First-principles data

Task: estimate the r2SCAN meta-GGA result for Al2 Cu1 Ta1 [P4/mmm].
Answer: volume of the conventional unit cell 58.69 Å³ and number of formula units Z 1

Q: What does DFT (PBEsol) give for Ge1 Hf1 O8 Pb2 [Pmmm]?
A: The volume of the conventional unit cell is 151.0 Å³ and the number of atoms in the cell is 12.

Task: estimate the MACE-MPA-0 (machine-learned potential) result for C1 N1 Nb1 Ti1 [P4/mmm].
Answer: volume of the conventional unit cell (Z = 1) 41.78 Å³

Task: estimate the r2SCAN meta-GGA result for Bi1 Ca1 P1 Sr2 [P4/mmm].
Answer: volume of the conventional unit cell (5 atoms) 180.1 Å³

Q: What does r2SCAN meta-GGA give for rock-salt neptunium nitride?
A: The volume of the conventional unit cell is 122.4 Å³ and the number of atoms in the cell is 8.

Task: estimate the r2SCAN meta-GGA result for Al1 Co2 Pr2 [Immm].
Answer: volume of the conventional unit cell 209.9 Å³ and number of formula units Z 2

Q: What does r²SCAN+rVV10 give for Ga2 S2 Te1 [I4$_1$md]?
A: The volume of the conventional unit cell is 508.6 Å³ and the number of formula units Z is 4.

Q: What does optB88-vdW give for HfSnGe3SiN8 [Pm]?
A: The volume of the conventional unit cell (Z = 1) is 190.9 Å³ and the volume per atom is 13.64 Å³.